Calculated properties

Formula & Space group & Method & Remark & Total magnetic moment per formula unit [Bohr magnetons] \\
\hline
Ti$_2$TaMn$_3$ & No. 123 & r2SCAN & - & 1.9 \\
Cu$_5$(SeO$_3$)$_4$Cl$_2$ & No. 14 & r2SCAN & - & 0.00 \\
VRu2Be & Fm-3m & r2SCAN & - & 0.00 \\
Y$_3$LuCo$_4$C$_4$ & No. 121 & PBEsol & another spin order may be lower & 1.30 \\
β-RbCrCl$_3$ & - & r2SCAN & other calculations of this phase find no net moment & 4.00 \\
HfTi2N4 & Cmcm & r2SCAN & - & 0.00 \\
Nb$_2$Be$_{17}$ & No. 166 & PBEsol & - & 0.00 \\
Lu$_2$ZrO$_3$F$_4$ & No. 8 & r2SCAN & - & 0.00 \\
Ba$_3$Fe$_2$Mn$_3$O$_{12}$ & No. 189 & PBE+U & another spin order may be lower & 19.0 \\
Cu$_3$FePdO$_8$ & No. 5 & r2SCAN & - & 0.00 \\
Tl$_2$NpO$_4$ & No. 139 & r2SCAN & - & 0.00 \\
L12 CrPt$_3$ & - & BEEF-vdW & in its own antiferromagnetic order & 0.00 \\
AuCu3-type UGe$_3$ & - & PBE & - & 0.00 \\
LaSc$_{26}$Bi$_{13}$ & No. 38 & r²SCAN+rVV10 & the magnetic order is undecided & 6.46 \\
VNi$_4$Zn$_3$ & No. 123 & r2SCAN & - & 0.00 \\
BPH$_4$ & No. 38 & r²SCAN+rVV10 & - & 0.00 \\
Sc$_2$Ir$_2$Al & No. 71 & r2SCAN & - & 0.00 \\
Na$_2$BaPbS$_4$ & No. 121 & r²SCAN+rVV10 & - & 0.00 \\
As2OI4 & P-1 & r²SCAN+D4 & - & 0.00 \\
Cs$_2$NaAlF$_6$ & No. 166 & PBE & - & 0.00 \\
Sr$_2$La$_2$Cr$_3$MoO$_{12}$ & No. 12 & r²SCAN+U & - & 2.0 \\
Mg$_2$CoB$_6$ & No. 51 & PBEsol & - & 0.00 \\
SrBi12Sc10ZrO36 & P1 & r2SCAN & - & 0.00 \\
MnFeSi$_4$ & No. 123 & r2SCAN & - & 0.91 \\
ScAlAs$_2$ & No. 122 & HSE06 & - & 0.00 \\
Heusler TaCo$_2$Al & - & HISS & - & 2.05 \\
Zr$_3$PbB$_5$ & No. 187 & r2SCAN & - & 0.00 \\
Th3AsN3 & R-3 & r²SCAN+rVV10 & - & 0.00 \\
PdHf$_2$Te$_2$ & No. 139 & PBEsol & - & 0.00 \\
Mn$_3$Fe$_4$Co & No. 25 & PBEsol & doubtful & 0.49 \\
MnCo$_3$C & No. 221 & PBE & - & 6.3 \\
RbTi$_2$(PO$_4$)$_3$ & No. 167 & r2SCAN & - & 0.00 \\